First-principles data

| Crystal | Symmetry | experiment | Method | Room-temperature resistivity [μΩ cm] |
|---|---|---|---|---|
| Ti<sub>5</sub>B<sub>4</sub>C<sub>3</sub> | R-3m | - | r²SCAN | 11 |
| TiTaSi2 | Immm | - | GGA-PBEsol | 26 |
| W3Mo | Ama2 | - | GGA-PBEsol | 15 |
| AuPtLaAl | R3m | - | GGA-PBEsol | 18 |
| Sn<sub>2</sub>Zn<sub>2</sub>Ba | P4/nmm | - | PBEsol+SOC | 22 |
| CaRhNiGa2 | I-4m2 | - | GGA-PBEsol | 17 |
| Sn<sub>2</sub>Au<sub>2</sub>Sr | I4/mmm | - | GGA-PBEsol | 18 |
| Ga<sub>2</sub>Zn<sub>2</sub>Ba<sub>2</sub>Sr | R-3m | - | r²SCAN | 88 |
| luberoite (Pt<sub>5</sub>Se<sub>4</sub>) | - | - | GGA-PBEsol | 22 |
| Pt | Fm-3m | resistivity = 10.6 μΩ cm (wire) | r²SCAN | 9 |
| RhCu | P4mm | - | GGA-PBEsol | 16 |
| Ga<sub>2</sub>Lu | Imma | - | r²SCAN | 25 |
| MoSi2-type Hf2Cu | I4/mmm | - | PBEsol+SOC | 29 |
| CuW<sub>4</sub> | I4/mmm | - | r²SCAN | 74 |